DFT results

Crystal  Space group  Method  Result
B3Al2N3P2  R3m  HSE06  volume of the unit cell (hexagonal axes) 303.3 Å³; number of formula units Z 3
Li₂Hg₃Cd₆GeTe₄Se₈  No. 16  r²SCAN+rVV10  volume of the unit cell 698.9 Å³; number of atoms in the cell 24; volume per atom 29.12 Å³
NaBaZnBi  No. 216  AM05  volume of the unit cell (16 atoms) 506.4 Å³; volume per atom 31.65 Å³
NaNd₃MnTi₃O₁₂  No. 1  r²SCAN+U  volume of the unit cell (20 atoms) 239.6 Å³
FrKNaSb  No. 164  PBEsol  volume of the unit cell (Z = 2) 333.7 Å³; volume per atom 41.72 Å³
cuprite (Cu₂O)  -  r²SCAN+rVV10  volume of the unit cell (Z = 2) 75.66 Å³
In₅N₃PAs  No. 160  r²SCAN  volume of the unit cell (hexagonal axes, Z = 3) 590.7 Å³
Cs2TlFeF6  Fm-3m  r²SCAN+U  volume of the unit cell (Z = 4) 785.2 Å³
Pd₄Au  No. 71  PBEsol  volume of the unit cell 150.3 Å³; number of formula units Z 2
Rb₂CsRhF₆  No. 225  PBEsol  volume of the unit cell 817.3 Å³; number of atoms in the cell 40
Ta₃CrO₈  No. 71  SevenNet-l3i5 (machine-learned potential)  volume of the unit cell 289.4 Å³; number of atoms in the cell 24
Ir2Se3  Pbcn  SevenNet-0 (machine-learned potential)  volume of the unit cell 371.4 Å³; number of formula units Z 4
ordered HgS₀.₄Te₀.₆  No. 160  LDA  volume of the unit cell (hexagonal axes, 30 atoms) 868.4 Å³
BaAlNbO₅  No. 15  r²SCAN  volume of the unit cell (32 atoms) 451.2 Å³
BiFe₂AlO₆  No. 146  PBE  volume of the unit cell (hexagonal axes, 30 atoms) 338.6 Å³
LuTaN₂F₂  No. 115  PBE  volume of the unit cell 72.35 Å³; number of formula units Z 1
Nb₃Ni₂  No. 194  r²SCAN  volume of the unit cell 164.5 Å³; number of formula units Z 2
ordered CsSb₀.₅P₀.₅  No. 19  r²SCAN+rVV10  volume of the unit cell (16 atoms) 634.2 Å³
fcc Ga  -  r²SCAN+D3(BJ)  volume of the unit cell 69.32 Å³; number of atoms in the cell 4; volume per atom 17.33 Å³
Cu₂PdH₂  No. 139  vdW-DF-C09  volume of the unit cell (10 atoms) 86.36 Å³
Mn(AsF₆)₂  No. 122  r²SCAN+U  volume of the unit cell 859.8 Å³; number of atoms in the cell 60; volume per atom 14.33 Å³
Sc2SbSe  Pmmn  r²SCAN  volume of the unit cell 187.8 Å³; number of atoms in the cell 8
alpha-Fe₂O₃  No. 167  optB88-vdW  volume of the unit cell (hexagonal axes) 297.3 Å³; number of formula units Z 6
MgV₂O₅  No. 63  CHGNet 0.3.0 (machine-learned potential)  volume of the unit cell (32 atoms) 425.2 Å³; volume per atom 13.29 Å³